{"formula": "hexagonal Y2PdSi3", "sg": "P6/mmm, hexagonal", "case": "(11-21) surface", "xc": "r2SCAN", "specific surface energy [J/m²]": 1.4}
{"formula": "hexagonal BaCuP", "sg": "P63/mmc, hexagonal", "case": "(11-20) surface, slab thickness = 4.1 Å", "xc": "PET-OMat-S (machine-learned potential)", "specific surface energy [J/m²]": 0.6}
{"formula": "rhombohedral MgPb", "sg": "R-3m, rhombohedral", "case": "(11-20) surface, slab thickness = 5.3 Å", "xc": "PET-OMat-S (machine-learned potential)", "specific surface energy [J/m²]": 0.4}
{"formula": "orthorhombic ReIr", "sg": "Pmma, orthorhombic", "case": "(001) surface", "xc": "r2SCAN", "specific surface energy [J/m²]": 3.1}
{"formula": "rhombohedral Mn2(CN2)N", "sg": "R-3m, rhombohedral", "case": "(10-17) surface", "xc": "r2SCAN", "specific surface energy [J/m²]": 1.0}
{"formula": "tetragonal CaPtAl4Si2", "sg": "P4/mmm, tetragonal", "case": "(001) surface, same orientation, cut at a different position", "xc": "r2SCAN", "specific surface energy [J/m²]": 0.9}
{"formula": "trigonal PbSi2", "sg": "P3m1, trigonal", "case": "(11-20) surface, slab thickness = 4.2 Å", "xc": "RPBE", "specific surface energy [J/m²]": 0.5}
{"formula": "Ag2InN2I", "sg": "I-4m2", "case": "(100) surface, 8.5 Å film", "xc": "PET-OMAD-S (machine-learned potential)", "specific surface energy [J/m²]": 0.6}
{"formula": "quartz-type germanium(IV) oxide", "case": "(0001) surface, slab thickness = 5.8 Å", "xc": "SevenNet-0 (machine-learned potential)", "specific surface energy [J/m²]": 1.5}
{"formula": "antiperovskite Ba3SnO", "case": "(211) surface", "xc": "PBE", "specific surface energy [J/m²]": 0.5}
{"formula": "L12 Ni3Fe", "sg": "Pm-3m", "case": "(111) surface, 4.1 Å film", "xc": "LDA", "remark": "doubtful: it includes the strain energy of another functional's geometry", "specific surface energy [J/m²]": 2.5}
{"formula": "Pb2CGe", "sg": "P63mc", "case": "(10-10) surface, 7.1 Å film", "xc": "PBE", "specific surface energy [J/m²]": 0.4}
{"formula": "tetragonal ReIr2", "sg": "I4/mmm, tetragonal", "case": "(001) surface", "xc": "PBE", "specific surface energy [J/m²]": 2.5}
{"formula": "orthorhombic BaSrMgSi2", "sg": "Amm2, orthorhombic", "case": "(001) surface", "xc": "r2SCAN", "specific surface energy [J/m²]": 0.2}
{"formula": "TaW", "sg": "Cmmm", "case": "(010) surface, 9.3 Å film", "xc": "PBE", "specific surface energy [J/m²]": 2.7}
{"formula": "monoclinic Ge4Si3C", "sg": "Cm, monoclinic", "case": "(010) surface, slab thickness = 3.8 Å", "xc": "PBEsol", "specific surface energy [J/m²]": 0.7}
{"formula": "tetragonal molybdenum diarsenide", "sg": "I4/mmm, tetragonal", "case": "(100) surface, slab thickness = 8.4 Å", "xc": "LDA", "remark": "doubtful: it includes the strain energy of another functional's geometry", "specific surface energy [J/m²]": 1.2}
{"formula": "trigonal MgCd2SeTe2", "sg": "P3m1, trigonal", "case": "(11-20) surface, slab thickness = 4.5 Å", "xc": "MACE-MPA-0 (machine-learned potential)", "specific surface energy [J/m²]": 0.2}
{"formula": "Ti5SiSb2", "sg": "I4/mcm", "case": "(100) surface", "xc": "r2SCAN", "specific surface energy [J/m²]": 1.5}
{"formula": "tetragonal CCOC", "sg": "I4/mmm, tetragonal", "case": "(100) surface, slab thickness = 7.6 Å", "xc": "AM05", "remark": "doubtful: it includes the strain energy of another functional's geometry", "specific surface energy [J/m²]": 0.7}
{"formula": "tetragonal BeZnSnGeP4", "sg": "I-4, tetragonal", "case": "(100) surface, slab thickness = 8.1 Å", "xc": "PET-OMAD-S (machine-learned potential)", "specific surface energy [J/m²]": 1.0}
{"formula": "cubic Hf2ReCu", "sg": "Fm-3m, cubic", "case": "(331) surface", "xc": "r2SCAN+rVV10", "specific surface energy [J/m²]": 2.5}
{"formula": "PtO", "sg": "P42/mmc", "case": "(110) surface", "xc": "r2SCAN+rVV10", "specific surface energy [J/m²]": 1.7}
{"formula": "orthorhombic ordered Cd0.8Zn0.2Te", "sg": "Imm2, orthorhombic", "case": "(100) surface, slab thickness = 4.6 Å", "xc": "LDA", "remark": "doubtful: it includes the strain energy of another functional's geometry", "specific surface energy [J/m²]": 0.4}
{"formula": "orthorhombic In2AuSb3", "sg": "Imm2, orthorhombic", "case": "(010) surface, slab thickness = 20.9 Å", "xc": "r2SCAN+rVV10", "specific surface energy [J/m²]": 0.6}
{"formula": "monoclinic RhSbF8", "sg": "C2/m, monoclinic", "case": "(001) surface", "xc": "r2SCAN+rVV10", "specific surface energy [J/m²]": 0.1}
{"formula": "La2Sb", "sg": "I4/mmm", "case": "(110) surface", "xc": "PBE", "specific surface energy [J/m²]": 0.8}
{"formula": "CoNiAl2", "sg": "P21", "case": "(100) surface, 13.7 Å film", "xc": "PBEsol", "specific surface energy [J/m²]": 2.0}
{"formula": "tetragonal BaRhGe3", "sg": "I4mm, tetragonal", "case": "(103) surface", "xc": "PBE", "specific surface energy [J/m²]": 0.8}
{"formula": "tetragonal CaCo2As2", "sg": "I4/mmm, tetragonal", "case": "(101) surface, slab thickness = 7.5 Å", "xc": "PBE", "specific surface energy [J/m²]": 1.0}
{"formula": "CaCu5-type ThNi5", "case": "(10-11) surface", "xc": "PBE", "specific surface energy [J/m²]": 2.0}
{"formula": "orthorhombic CdHg2Te3", "sg": "Imm2, orthorhombic", "case": "(010) surface, slab thickness = 13.8 Å", "xc": "PBEsol", "specific surface energy [J/m²]": 0.2}